| crystal | symmetry | case | theory | result | experiment |
|---|---|---|---|---|---|
| α-gallium nitride | - | -3% uniaxial strain along [0001] | PBEsol | Debye characteristic temperature from elastic data 612.0 K | unstrained GaN (wurtzite, P63mc): Debye temperature = 600 K |
| MnMoO4 | F-43m | - | PBE | net magnetic moment μ 0.00 μB per atom | - |
| HfZrN2 | P63/mmc | - | r2SCAN | calculated density 10.40 g/cm^3; cohesive energy 7.38 eV per atom; Fermi-level density of states 0.061 per eV per atom | - |
| BeLiP | P4/nmm, #129 | - | PBEsol | min. optical phonon freq. at Γ (imag. as negative) 195.1 1/cm; directionally averaged lattice thermal conductivity κ_L at 300 K 10.44 W/m-K; 300 K lattice thermal conductivity (LTC) transverse to the c axis 12.59 W/m-K; lattice contribution to the c-axis thermal conductivity at 300 K 6.133 W/m-K; average κ_L at 300 K (isotopically pure) 10.55 W/m-K | - |
| lithium scandate | I4_1/amd, #141 | - | Boltzmann equation in r²SCAN | average κ_L (r2SCAN, 300 K) 5.6 W/m-K; max/min LTC anisotropy at 300 K (DFT-r2SCAN + BTE) 1.05; 300 K lattice thermal conductivity (LTC) in the lowest-κ direction from r2SCAN Boltzmann transport calculations 5.45 W/m-K; average phonon linewidth-to-frequency ratio at 300 K from the Boltzmann transport equation with r2SCAN 6.2 % | - |
| SnRhMn | P4/nmm, #129 | - | r2SCAN | largest atomic magnetic moment 4.06 Bohr magnetons; magnetization 0.92 T; magnitude of the spin polarisation P at the Fermi energy 8 %; min(E_non-FM) − E_FM 19.9 meV per magnetic atom | - |
| ZnCdCs4O4 | P2_12_12, #18 | - | r2SCAN | volume per atom 23.2 Å³/atom | - |
| MnNbSi | P-62m, #189 | double counting: fixed, kelvin: 600 | PBEsol+DMFT at 600 K with a fixed double counting, paramagnetic | paramagnetic DMFT band gap 0.0 eV; DMFT mass enhancement 1/Z 3.1; Sommerfeld coefficient γ per formula unit from DMFT 25.4 mJ/(mol K²); maximum persistent local magnetic moment along one axis in the paramagnetic state (DMFT) 1.6 Bohr magnetons; largest instantaneous local magnetic moment along one axis from DMFT 2.46 Bohr magnetons | - |